DFT results

* UPS (I4/mmm, no. 139): N12 M$_{tot}$ per f.u. 1.86 μB